Simulation summary

According to HSE, LiAgScAlSe₄ (C2, no. 5) has a unit cell volume (16 atoms) of 407.7 Å³.
At the HSE level, MoPt4 (I4/m) shows a unit cell volume (Z = 2) of 150.0 Å³ and a volume per atom of 15.00 Å³.
At the r²SCAN level, NaSr₃Mg₈ (R3m, no. 160) shows a unit cell volume (hexagonal axes, 36 atoms) of 1102 Å³.
According to DFT-LDA, SrSc₂TiO₆ (R32, no. 155) has a unit cell volume (hexagonal axes, 30 atoms) of 358.6 Å³.
At the r2SCAN+U level, Cu₂MoO₄ (I-42d, no. 122) shows a unit cell volume (Z = 4) of 376.0 Å³.
According to GGA-PBEsol, HgCd2SSe2 (Imm2) has a unit cell volume (12 atoms) of 326.0 Å³.
According to r²SCAN, Ca₂Zn₂Al (Immm, no. 71) has a unit cell volume of 228.2 Å³, a number of formula units Z of 2 and a volume per atom of 22.82 Å³.
According to r²SCAN, TaCo6Ge5 (Cmmm) has a unit cell volume of 301.5 Å³, a number of atoms in the cell of 24 and a volume per atom of 12.56 Å³.
At the BLYP level, NaLiMg₂B₂N₄ (C222, no. 21) shows a unit cell volume (20 atoms) of 281.3 Å³.
At the r2SCAN+U+rVV10 level, CsWOBr₄ (C2, no. 5) shows a unit cell volume of 408.2 Å³ and a number of formula units Z of 2.
According to GGA-PBEsol, Mo₂Al (I4/mmm, no. 139) has a unit cell volume of 91.20 Å³, a number of formula units Z of 2 and a volume per atom of 15.20 Å³.
According to r²SCAN, TaSi7C2Ge6 (Imm2) has a unit cell volume (Z = 2) of 598.3 Å³.
At the HSE06+D3 level, HfSHBr (R3m) shows a unit cell volume (hexagonal axes, Z = 3) of 212.4 Å³.
At the r2SCAN+rVV10 level, PbH2F6 (C2/c) shows a unit cell volume (Z = 4) of 391.7 Å³ and a volume per atom of 10.88 Å³.
According to HSE, gamma-cesium tin bromide has a unit cell volume (Z = 4) of 770.2 Å³.
According to OFR2, Cr₄Mg (I4/m, no. 87) has a unit cell volume of 122.0 Å³, a number of formula units Z of 2 and a volume per atom of 12.20 Å³.